Task: estimate the r²SCAN+rVV10 result for Cs2CdSnTe4 (space group I-42m, tetragonal).
Answer: magnetic moment 0.00 μB/atom

Task: estimate the DFT-r2SCAN result for Ti2SnO6 (space group Pbcn, orthorhombic).
Answer: magnetic moment 0.00 μB/atom